DFT results

Task: estimate the r2SCAN meta-GGA result for beta-chromium heminitride (+2% [11̄00] uniaxial strain).
Answer: avg. transverse strain ε_T -0.616 %

Task: estimate the DFT (PBEsol) result for vanadium iron antimonide (VFeSb) (P6₃/mmc, no. 194) (-1.5% [11̄00] uniaxial strain).
Answer: avg. transverse strain ε_T 0.563 %

Task: estimate the r2SCAN meta-GGA result for the Rh-Li-Zn-Ga compound RhLiZnGa (Pm, no. 6) (+2.25% [001] uniaxial strain).
Answer: avg. transverse strain ε_T -0.535 %

Q: What does HSE06 hybrid DFT give for Mg2HgZn5Se8 (P3m1) (+1.5% uniaxial strain along [11-20])?
A: The avg. transverse strain ε_T is -0.456 %.